Compound  Symmetry  Method  Remark  Result
Zn₂In₃Ga₄  C2/m, No. 12  DFT-r2SCAN  -  hull distance 83 meV per atom; cohesive energy Ec 2.31 eV/atom; DOS at the Fermi level 0.37 per eV per atom; Sommerfeld constant without mass enhancement 7.74 mJ/(mol K²); density 6.75 g/cm³
CaPtIn₄  Cmcm, No. 63  DFT-r2SCAN  -  hull distance 7 meV per atom; cohesive energy Ec 3.49 eV/atom; DOS at the Fermi level 0.30 per eV per atom; Sommerfeld constant without mass enhancement 4.32 mJ/(mol K²); density 8.14 g/cm³; formation energy E_f calculated with spin–orbit coupling (SOC) -0.588 eV/atom
Zr3Te2S4  P3m1  r2SCAN+rVV10  -  hull distance 14 meV per atom; cohesive energy Ec 5.45 eV/atom; DOS at the Fermi level 0.12 per eV per atom; Sommerfeld constant without mass enhancement 2.61 mJ/(mol K²); density 4.76 g/cm³; formation energy E_f calculated with spin–orbit coupling (SOC) -1.535 eV/atom
SrWO₂N  P1, No. 1  DFT-r2SCAN  -  hull distance 12 meV per atom; cohesive energy Ec 6.24 eV/atom; DOS at the Fermi level 0.15 per eV per atom; Sommerfeld constant without mass enhancement 1.80 mJ/(mol K²); density 8.37 g/cm³; formation energy E_f calculated with spin–orbit coupling (SOC) -2.187 eV/atom
Zr₂Co₂Li  Immm, No. 71  PBEsol+DMFT  -  Sommerfeld parameter γ 11.360 mJ/(mol K²)
Rh₄ZnGe₂  P4/mmm, No. 123  DFT-r2SCAN  -  hull distance 11 meV per atom; cohesive energy Ec 4.95 eV/atom; DOS at the Fermi level 0.32 per eV per atom; Sommerfeld constant without mass enhancement 5.32 mJ/(mol K²); density 10.32 g/cm³
AgZnGaS3  Cm  DFT-r2SCAN  -  volume V at T = 300 K 21.05 A^3/atom; crystal density (300 K) 4.46 g/cm³; static bulk modulus 71 GPa; bulk modulus B at 0 K 70 GPa; bulk modulus B at 300 K 69 GPa; isobaric heat capacity at 300 K 136.8 J/(mol K)
Ca₂NbNi₃As₄  P4̄m2, No. 115  DFT-r2SCAN  -  hull distance 80 meV per atom; cohesive energy Ec 4.32 eV/atom; DOS at the Fermi level 0.50 per eV per atom; Sommerfeld constant without mass enhancement 11.7 mJ/(mol K²); density 6.25 g/cm³
Ag₂Te₃Se₄  C2/c, No. 15  r2SCAN+rVV10  -  hull distance 88 meV per atom; cohesive energy Ec 2.71 eV/atom; DOS at the Fermi level 0.35 per eV per atom; Sommerfeld constant without mass enhancement 7.47 mJ/(mol K²); density 6.08 g/cm³; formation energy E_f calculated with spin–orbit coupling (SOC) 0.028 eV/atom
PtCu₂Au₅  Pbam, No. 55  DFT-r2SCAN  -  hull distance 26 meV per atom; cohesive energy Ec 3.86 eV/atom; DOS at the Fermi level 0.29 per eV per atom; Sommerfeld constant without mass enhancement 5.52 mJ/(mol K²); density 17.15 g/cm³; formation energy E_f calculated with spin–orbit coupling (SOC) -0.048 eV/atom
ScCu₁₂  I4/mmm, No. 139  DFT-r2SCAN  -  hull distance 37 meV per atom; cohesive energy Ec 3.94 eV/atom; DOS at the Fermi level 0.39 per eV per atom; Sommerfeld constant without mass enhancement 12.0 mJ/(mol K²); density 8.23 g/cm³
Mg₄Pt₂InSi  P6̄m2, No. 187  DFT-r2SCAN  -  hull distance 49 meV per atom; cohesive energy Ec 3.76 eV/atom; DOS at the Fermi level 0.16 per eV per atom; Sommerfeld constant without mass enhancement 2.96 mJ/(mol K²); density 7.15 g/cm³; formation energy E_f calculated with spin–orbit coupling (SOC) -0.588 eV/atom
La₅RuBi₂  Pnma, No. 62  r2SCAN+rVV10  -  hull distance 0.0 meV per atom; cohesive energy Ec 4.94 eV/atom; DOS at the Fermi level 0.88 per eV per atom; Sommerfeld constant without mass enhancement 16.56 mJ/(mol K²); density 7.94 g/cm³; formation energy E_f calculated with spin–orbit coupling (SOC) -0.813 eV/atom
Mg₃NiAu₄  P4/mmm, No. 123  DFT-r2SCAN  -  hull distance 65 meV per atom; cohesive energy Ec 3.36 eV/atom; DOS at the Fermi level 0.40 per eV per atom; Sommerfeld constant without mass enhancement 7.52 mJ/(mol K²); density 11.57 g/cm³; formation energy E_f calculated with spin–orbit coupling (SOC) -0.433 eV/atom
a-La₀.₄₃Al₀.₃₇Hf₀.₂O₁.₆  -  r2SCAN+rVV10  a learned potential made the glass  lattice vibrational entropy at 300 K 2.50 k_B per atom; zero-point energy per atom 67.9 meV per atom
CaAuZnAl₂  I4mm, No. 107  DFT-r2SCAN  -  hull distance 7 meV per atom; cohesive energy Ec 3.36 eV/atom; DOS at the Fermi level 0.37 per eV per atom; Sommerfeld constant without mass enhancement 4.40 mJ/(mol K²); density 6.04 g/cm³; formation energy E_f calculated with spin–orbit coupling (SOC) -0.543 eV/atom